We ran DFT (PBEsol) on delta-TiH2 and found that its cell volume V (Z = 4) is 83.76 Å³.
When MgGa2Te4 [Aem2] is calculated with r2SCAN meta-GGA, the cell volume V is 911.1 Å³ and the number of formula units Z is 4.
We ran PET-OMAD-S (machine-learned potential) on Cu3Au2Sn intermetallic [C2/m] and found that its cell volume V is 182.8 Å³ and its number of formula units Z is 2.
We ran DFT (PBE) on Pb2SnNb3O9 [P-3m1] and found that its cell volume V (15 atoms) is 204.4 Å³.
When vanadium chromium carbide (V2CrC2) [Cmcm] is calculated with r2SCAN meta-GGA, the cell volume V (Z = 4) is 188.2 Å³.
When cubic Laves phase SrPd2 [Fd-3m] is calculated with r²SCAN+rVV10, the cell volume V is 480.3 Å³, the number of formula units Z is 8 and the volume per atom is 20.01 Å³.
We ran r2SCAN meta-GGA on lithium bismuth copper oxide (LiBiCuO4) [Imma] and found that its cell volume V (28 atoms) is 344.4 Å³.
We ran r2SCAN meta-GGA on KBaY(BO3)2 [R3m] and found that its cell volume V (hexagonal axes, Z = 3) is 453.4 Å³.